Calculated properties

| crystal | space group | case | method | remark | result |
|---|---|---|---|---|---|
| (10-10) LaScCu4 surface | P6/mmm | 3.7-Å-thick slab | GGA-PBEsol | - | specific surface energy 1.64 J m⁻² |
| Ag3MgF6 | P2_1/c | - | r2SCAN meta-GGA | - | rigidity modulus 17 GPa; E 47 GPa |
| SrMg2Zn4 | Immm | - | r2SCAN meta-GGA | - | median-to-maximum ratio of the plasma frequencies along the three principal axes 0.93; planar-surface α_s 24 %; visible light transmission (VLT) at 200 nm film thickness 0.00 %; −ε′/ε″ (555 nm) 1.09; optical reflectivity at a wavelength of 555 nm 73 %; polarization contrast in reflectance at 555 nm 9 points |
| Pa3Cu2Si4 | C2/m | - | r2SCAN meta-GGA | - | calculated E_gap 0.00 eV |
| BiGaSeO6 | P312 | - | SCAN+rVV10 | - | ΔE_f -1.30 eV per atom |
| BaHfV2O8 | P-3m1 | - | r2SCAN meta-GGA | - | electron band mass 1.21 m_e |
| Zr3RhZn2 | P4/mmm | - | r2SCAN meta-GGA | - | hyperbolic spectral bandwidth Δ(ħω) 0.00 eV; mean imaginary dielectric constant ε₂ due to interband transitions at wavelengths of 800 to 2500 nm 39 |
| LaEuRu4Si4 | P4/mmm | - | r2SCAN meta-GGA | - | magnetic moment on the europium atom 6.69 μ_B |
| Bi2MoO6 | I-42m | - | rMS-RPBEl | - | electron band mass 0.73 m_e |
| BaCu2O4 | Cmmm | - | r2SCAN+U | - | volume 15.7 Å³/atom |
| X1-LSO | - | at T = 600 K | r2SCAN meta-GGA | - | lattice thermal conductivity κ_L of an individual 100 nm crystallite along the a axis 1.4 W/(m·K); κ_L ∥ b (within one 100 nm grain) 2.1 W/(m·K); c-axis lattice thermal conductivity of a single 100 nm grain 1.8 W/(m·K) |
| RuAl12 | Im-3 | - | r2SCAN meta-GGA | - | color coordinate L* 88; redness (a*) 1; CIELAB b* (+ yellow, − blue) -1; chroma (C*_ab) 1 |
| Pt2Te | P6_3/mmc | - | r2SCAN meta-GGA | - | slope of wavenumber versus pressure for the highest mode at the Brillouin zone centre 2.65 cm⁻¹ per GPa; mode Grüneisen parameter of the highest-frequency zone-center phonon 2.60; pressure coefficient of the highest-frequency Raman mode 2.65 cm⁻¹ per GPa; lowest Grüneisen coefficient of Brillouin-zone-centre vibrations with frequencies exceeding 50 cm⁻¹ 2.00; bulk modulus under hydrostatic pressure 162 GPa; frequency of the highest optical mode at q = 0 neglecting LO–TO splitting 165 1/cm |
| La3RhSn3 | C2/m | - | r2SCAN meta-GGA | - | 46 component of the elastic stiffness tensor in Voigt notation 0.3 GPa |
| NdPt5 | P6/mmm | (10-11) surface, ending in half a plane of Pt over Pt and NdPt2 | r2SCAN meta-GGA | - | workfunction 4.79 eV |
| Ti3Mn2Al3 | Immm | - | r2SCAN meta-GGA | - | shortest Mn–Al distance 2.66 Å; shortest Ti–Mn distance 2.68 Å; shortest Ti–Al distance 2.81 Å |
| MgNi2F6 | P-31m | at T = 300 K | r2SCAN+U | - | median phonon MFP for thermal transport 23 nm; median group speed of heat-conducting phonon modes 2.9 km/s; median τ of heat-carrying phonons 6.8 ps |
| vanadium aluminum carbide MAX phase | P6_3/mmc | +3% axial strain in the [1-100] direction | r2SCAN meta-GGA | without LO-TO splitting | top zone-centre optical mode 703 1/cm |
| BeAu/3C-SiC(001) Schottky contact | - | - | r2SCAN with HSE06 band edges | this method failed its lab check | Schottky barrier Φ_n 0.30 eV; Schottky barrier Φ_p 1.92 eV |
| Sr4SeTe3 | Cmmm | -2.4% uniaxial strain along [100] | GGA-PBEsol | doubtful | electron band mass 0.33 m_e |
| ScAuZn | P-62m | - | r2SCAN meta-GGA | - | 11 component of the elastic stiffness tensor in Voigt notation 159 GPa; 12 component of the elastic stiffness tensor in Voigt notation 97.3 GPa; 13 component of the elastic stiffness tensor in Voigt notation 92.9 GPa; 33 component of the elastic stiffness tensor in Voigt notation 111 GPa; 44 component of the elastic stiffness tensor in Voigt notation 48.4 GPa |
| Cr4Mn5Al | P4/mmm | - | r2SCAN meta-GGA | - | chromium 3d density of states at the Fermi energy per eV per chromium atom 0.80; manganese 3d density of states at the Fermi energy per eV per manganese atom 0.31; aluminum 3p density of states at the Fermi energy per eV per aluminum atom 0.20 |
| HgAtF | P-1 | - | r2SCAN shifted to the HSE06 gap + spin-orbit coupling | - | calculated onset energy in excess of the band gap E_g 0.11 eV; E_onset (direct absorption, α = 10/μm) 1.84 eV; optical absorption coefficient for vertical transitions at a wavelength of 589 nm 13 per μm; ideal solar cell efficiency η (thickness L = 0.5 μm, direct absorption) 22.1 % |
| Sc2Mo3Ge4 | Pnma | - | r2SCAN meta-GGA | - | avg. Bader charge (Sc) 1.52 e; avg. Bader charge (Mo) 0.25 e; avg. Bader charge (Ge) -0.95 e |